Computed values

r²SCAN run on NiAs-type AlAs (P63/mmc), at 300 K (remark: metallic, and in good metals electrons carry most of the heat; the lattice part leaves out scattering by electrons, so may be too high) finished: κ_el at room temperature from the Wiedemann–Franz relation = 19 W/mK, κ_ph ∥ a = 3.8 W/mK, lattice thermal conductivity along the b axis = 3.8 W/mK, c-axis lattice thermal conductivity = 5.9 W/mK [experiment: AlAs (F-43m): thermal conductivity = 0.91 W/(cm K), or 91 W/(m K)]
r²SCAN run on Au8Zn (Immm) finished: stiffness coefficient c44 = 10.5 GPa, stiffness coefficient c55 = 24.0 GPa, stiffness coefficient c66 = 22.9 GPa
r²SCAN run on ScZrRu2 (Fm-3m) finished: DOS at E_F = 0.39 per eV per atom
r²SCAN run on MgPtPdSn (F-43m) finished: density of states within about 0.2 eV of the Fermi energy = 0.338 states/eV per atom, average band velocity magnitude at E_F = 9.951 10⁵ m/s, orientationally averaged unscreened plasma frequency = 7.355 eV, (ρλ)_avg over directions = 9.309 10⁻¹⁶ Ω m²
r²SCAN run on MgZnO2 (Pm), H substituting for O (site 2 of 6), 1 in 16 finished: lattice constant a = 5.177 Å, lattice constant b = 6.556 Å, cell parameter along the c axis = 5.666 Å, average distance from the dopant site to its 4 nearest neighbors = 2.101 Å, ΔV_atom/V_atom = 1.667 %
r²SCAN run on Ba3BiSn2O9 (P-3m1), tin-119 Mössbauer spectra finished: Sn Mössbauer shift δ (w.r.t. CaSnO3 or SnO2) = 0.28 mm/s, ΔE_Q(Sn) = 0.04 mm/s, zz component of the Sn electric-field-gradient tensor in its principal axis system = -0.51 ×10²¹ V/m², EFG asymmetry parameter η at the Sn site = 0.00
r²SCAN run on β-TeO3 finished: D_calc = 6.32 g cm⁻³, signed distance to the hull of all other phases (positive above) = -52 meV per atom, E_coh = 3.63 eV atom⁻¹ [experiment: density = 5.08 g/cm³ (288 to 298 K)]
r²SCAN run on O_i at the PtSi(001)/Si(001) interface, 0.84×10¹⁴ per cm² (remark: another sort of site lies lower; the Fermi level reaches a band edge; an idealized interface; this method failed its lab check) finished: Φ_Bn = 0.77 eV, p-type Schottky barrier height = 0.01 eV
r²SCAN run on KDP-type NH6AsO4 (remark: has imaginary modes; without LO-TO splitting) finished: ω_max(Γ) = 3286 cm⁻¹
TASK run on B2PN (R3m) finished: m_e* = 0.38 m_e
AM05 run on CdZnPb2As4 (I-4), on the lattice of MgZnPb2As4 finished: density of states within about 0.2 eV of the Fermi energy = 0.074 states/eV per atom
MACE-MPA-0 (machine-learned potential) run on CaCo2Si2 (I4/mmm) finished: V/N = 15.1 Å3/atom
r²SCAN run on MgPt6In (P4/mmm) finished: Pt 5d contribution to N(E_F) in states per eV per Pt atom = 0.86, In 5s contribution to N(E_F) in states per eV per In atom = 0.17, In 5p contribution to N(E_F) in states per eV per In atom = 0.11
HISS run on Na2GaF5 (P4/mmm) (remark: doubtful: the cell is unstable against strain in DFT) finished: elastic stiffness coefficient c11 = 54.55 GPa, elastic stiffness coefficient c12 = 4.91 GPa, elastic stiffness coefficient c13 = 7.69 GPa, elastic stiffness coefficient c33 = 149.7 GPa, elastic stiffness coefficient c44 = -21.42 GPa
r²SCAN+U run on Rb2LiPuI5 (Cmc21) finished: J_s = 0.18 T
r²SCAN run on Sr2Zn3F10 (C2/m) finished: mean Bader charge on strontium atoms = 1.76 e, mean Bader charge on zinc atoms = 1.51 e, mean Bader charge on fluorine atoms = -0.80 e